r2SCAN+rVV10 shifted to the HSE06 gap predicts that C₇H₁₅N₃O₅ in P2₁, no. 4 has a refractive index n_b at 589 nm of 1.60, a n (λ = 589 nm, E at 42° to c) of 1.61 and a refractive index at 589 nm for light polarized at 29° to a of 1.65.

DFT-r2SCAN predicts that Ca₄Pd₃Si in Pmm2, no. 25 (remark: metallic, and in good metals electrons carry most of the heat) has a bulk-to-shear modulus ratio of 2.40, a longitudinal sound velocity of 4.13 km s⁻¹, a sound velocity v_T (shear mode) of 2.14 km s⁻¹, a mean sound speed of 2.39 km s⁻¹, a Debye temperature (Θ_D) of 246 K and a minimal lattice thermal conductivity (k_min) of 0.56 W m-1 K-1.

r2SCAN+rVV10 gives Tl5LaCl8 in I-4 a basal-plane hole effective mass of 2.2 m0 and a hole effective mass along [001] of 1.2 m0.

r2SCAN+rVV10 predicts that a film of rock-salt NbN(100) on Si(100) has a minimum interfacial distance of 1.80 Å and an interface dipole (ID) of -1.87 eV.

DFT-HSE06 gives a (110) thin film of NiCu₄ (t_film ≈ 8 Å, surface ∥ parent {210}_cubic, outermost Cu → Ir) a computed energy band gap of 0.00 eV.

DFT-r2SCAN predicts that Sr₃Zn₂Sn₄ in C2/m, no. 12 has a second-order elastic constant C44 of 26.5 GPa, a second-order elastic constant C55 of 28.2 GPa, a second-order elastic constant C66 of 34.1 GPa, a second-order elastic constant C15 of -6.5 GPa, a second-order elastic constant C25 of -7.6 GPa and a second-order elastic constant C35 of -13.0 GPa.

DFT-r2SCAN gives the (010) Ba₈IrPt₂Au surface in Cmmm, no. 65 (terminated by Ba over Ba and Ba₄IrPt₂Au) an E_vac − E_F of 2.49 eV.

r2SCAN+rVV10 gives Ag₄MnO₃S in P1, no. 1 (remark: the magnetic order is undecided) a largest local moment of 4.22 μ_B, a saturation magnetization of 0.02 T, an unsigned degree of spin polarisation at E_F of 5 % and an energy by which FM order is favored over the best competing order of -51 meV per magnetic atom.

DFT-r2SCAN gives PrAuSn in P6₃mc, no. 186 a DOS at the Fermi level (SOC included) of 0.15 per eV per atom.

r2SCAN with HSE06 band edges predicts that the CaGe/In₂AsP(110) interface (remark: this method failed its lab check) has a barrier height Φ_Bn of -0.29 eV and a barrier height Φ_Bp of 1.04 eV.

DFT-PBEsol gives a neutral Sr interstitial in Sr₄MoVO₈ in Cmmm, no. 65 (28-site supercell) (remark: doubtful) a density of states within about 0.4 eV of the Fermi energy of 0.338 states/eV per atom, a spin polarization near E_F of -3.38 %, a net spin magnetization integrated over the cell of 1.878 μ_B and a highest spin magnetic moment among all atomic sites of 1.006 μ_B.

DFT-r2SCAN gives the (100) surface of BeCdGe2P4 in I-4 a surface energy of 0.74 J m⁻².